DFT results

r2SCAN meta-GGA run on Y₄InAl₃ (P4/mmm, No. 123) finished: average QTAIM atomic volume of Y = 18.0 Å^3, average QTAIM atomic volume of In = 33.0 Å^3, average QTAIM atomic volume of Al = 29.5 Å^3